Simulation summary

the monoclinic RuRh2Pt6(010) surface [C2/m] (3.9-Å-thick slab) was studied in optPBE-vdW, where its workfunction equals 5.79 eV.
Within r2SCAN with HSE06 band edges, a film of TiGe2 on ZnTe(001) (remark: this method failed a lab check: a barrier's change between two contacts on one III–V crystal; this method failed a lab check: a barrier's change between two nitrides or other such compounds on Si or Ge) is found to have an n-type SBH of 1.21 eV and a p-type SBH of 0.753 eV.
tetragonal Al4PAs3 [P-4m2] was studied in r²SCAN, where its calculated density equals 3.389 g cm⁻³, its nearest-neighbor distance averaged over all atoms equals 2.430 Å, its lattice parameter a equals 3.981 Å, its c-axis length equals 11.24 Å and its average distance from the Al site to its 4 nearest neighbors equals 2.437 Å.
Within r²SCAN, tetragonal SrBe(OH)4 [I4_1/acd] is found to have an energy separation ΔE to the next valence band of 0.00 eV.
Within PET-OMAD-S (machine-learned potential), Cu2HgSiSe4 [I-42m] (-3% biaxial strain in the (001) plane) is found to have a volume of 21.6 Å³ per atom.
Within r2SCAN+U, tetragonal Rb4Mn3F10 [I4/mmm] is found to have a spacing between the uppermost valence band and the next one of like spin of 0.00 eV.
the cubic HfSb(210) surface [P2_13] was studied in r²SCAN, where its surface energy per unit area equals 1.21 J m-2.
Within GW (G₀W₀@r2SCAN), BeO [P42/mnm] (-2% biaxial strain in the (110) plane) is found to have a computed direct gap Eg,dir of 10.61 eV. Experiment gives unstrained BeO (P63mc) a band gap of 10.6 eV.
Within LDA+U, AmO2 [Fm-3m] (+2.25% biaxial strain in the (001) plane) (remark: doubtful) is found to have a frequency of the lowest Γ-point optical mode (negative values denote imaginary frequencies) of 334.3 cm^-1.
Within r2SCAN + spin-orbit coupling, holes in Na2S4O6·2H2O [C2] is found to have a thermoelectric power at room temperature and a carrier density of 1e+18 cm⁻³ of 703 μV K⁻¹, a thermoelectric power at room temperature and a carrier density of 1e+19 cm⁻³ of 504 μV K⁻¹, a thermoelectric power at room temperature and a carrier density of 1e+20 cm⁻³ of 305 μV K⁻¹ and a thermoelectric power at room temperature and a carrier density of 1e+21 cm⁻³ of 102 μV K⁻¹.
Within r²SCAN, TiTaMo [Cmcm] is found to have a N(EF) including spin-orbit coupling of 0.99 per eV per atom.
rhombohedral YH2Cl [R-3m] was studied in r2SCAN+rVV10, where its exfoliation energy equals 14.0 meV/Å², its energy of exfoliation equals 21 meV/atom, its monolayer ionization energy equals 5.47 eV and its electron affinity (EA) of a single layer equals 3.40 eV.